Computed values

[DFT (r2SCAN)] Sr2LaBiO6 in P21/c: gap slope with pressure = 36.3 meV/GPa, calculated gap slope with log volume = -4.26 eV, calculated least direct gap slope with log volume = -5.67 eV, hydrostatic bulk modulus = 117 GPa
[r²SCAN+U] KFePdO4 in P2/m: gap slope with pressure = -5.3 meV/GPa, calculated gap slope with log volume = 0.40 eV, calculated least direct gap slope with log volume = 0.52 eV, log moment slope with log volume = 0.01, hydrostatic bulk modulus = 74.5 GPa
[r²SCAN+rVV10] Cs₃Fe₂S₄ in Pnma: gap slope with pressure = 2.7 meV/GPa, calculated gap slope with log volume = -0.07 eV, calculated least direct gap slope with log volume = -0.22 eV, log moment slope with log volume = 0.10, hydrostatic bulk modulus = 25.6 GPa
[DFT (r2SCAN)] CaMgTaN₃ in P2₁/m: gap slope with pressure = -23.9 meV/GPa, calculated gap slope with log volume = 2.53 eV, calculated least direct gap slope with log volume = 3.17 eV, hydrostatic bulk modulus = 106 GPa
[r²SCAN+U] VW3(PO4)6 in P1: gap slope with pressure = 7.5 meV/GPa, calculated gap slope with log volume = -0.45 eV, calculated least direct gap slope with log volume = 0.51 eV, log moment slope with log volume = 0.14, hydrostatic bulk modulus = 59.9 GPa
[r²SCAN+U] V₄O₅(PO₄)₂ in P1: gap slope with pressure = -1.6 meV/GPa, calculated gap slope with log volume = 0.17 eV, calculated least direct gap slope with log volume = 0.30 eV, log moment slope with log volume = 0.21, hydrostatic bulk modulus = 111 GPa
[r²SCAN+rVV10] LaMg3Sb3 in R-3: gap slope with pressure = -26.0 meV/GPa, calculated gap slope with log volume = 1.12 eV, calculated least direct gap slope with log volume = 0.25 eV, hydrostatic bulk modulus = 43.1 GPa
[DFT (r2SCAN)] BaIrTeO₆ in P312: gap slope with pressure = -5.9 meV/GPa, calculated gap slope with log volume = 0.54 eV, calculated least direct gap slope with log volume = 0.62 eV, log moment slope with log volume = 0.06, hydrostatic bulk modulus = 91.8 GPa
[r²SCAN+rVV10] Mg₃Si₂O₅(OH)₄ in P31m: gap slope with pressure = 20.5 meV/GPa, calculated gap slope with log volume = -1.37 eV, calculated least direct gap slope with log volume = -1.39 eV, hydrostatic bulk modulus = 66.9 GPa
[DFT (r2SCAN)] monoclinic disilver dimolybdate in P2₁/c: gap slope with pressure = -50.6 meV/GPa, calculated gap slope with log volume = 3.27 eV, calculated least direct gap slope with log volume = 3.30 eV, hydrostatic bulk modulus = 64.7 GPa
[r²SCAN+rVV10] Bi₃SbTe₆ in R3̄m: gap slope with pressure = -130 meV/GPa, calculated gap slope with log volume = 3.61 eV, calculated least direct gap slope with log volume = 3.61 eV, hydrostatic bulk modulus = 27.7 GPa
[DFT (r2SCAN)] CdGe2O5 in P-1: gap slope with pressure = 54.4 meV/GPa, calculated gap slope with log volume = -6.68 eV, calculated least direct gap slope with log volume = -7.75 eV, hydrostatic bulk modulus = 123 GPa